DFT results

Task: estimate the PBEsol result for Cu2 La1 Ni1 in P1̄.
Answer: unit cell volume 132.3 Å³, number of formula units Z 2 and volume per atom 16.54 Å³

Task: estimate the WC result for rubidium hexafluorostannate in P3̄m1.
Answer: unit cell volume 153.4 Å³, number of atoms in the cell 9 and volume per atom 17.04 Å³

Q: What does MACE-MPA-0 (machine-learned potential) give for Ge1 Mn1 Y1 in P4/nmm?
A: The cell volume (6 atoms) is 116.7 Å³.

Task: estimate the r2SCAN result for rhombohedral K₂Sn₂O₃ in R3̄m.
Answer: cell volume (hexagonal axes, Z = 3) 446.6 Å³

Q: What does r2SCAN give for Sb3 Si1 Ti5 in Cmcm?
A: The cell volume (36 atoms) is 653.4 Å³ and the volume per atom is 18.15 Å³.

Task: estimate the r2SCAN result for Ag1 Ca5 Pt4 in P4/mmm.
Answer: unit-cell volume 216.3 Å³ and number of formula units Z 1

Q: What does r2SCAN give for tantalum in Im3̄m?
A: The unit-cell volume is 36.12 Å³ and the number of atoms in the cell is 2.

Task: estimate the r2SCAN result for Hg1 Li2 Sn1 Te4 in I4̄2m.
Answer: unit cell volume 528.0 Å³, number of atoms in the cell 16 and volume per atom 33.00 Å³